We ran r²SCAN on V_Pt (q = 0) in Li2ThPt3 (P6/mmm, #191) and found that its net magnetic moment of the vacancy supercell relative to the pristine supercell is 0.00 Bohr magnetons.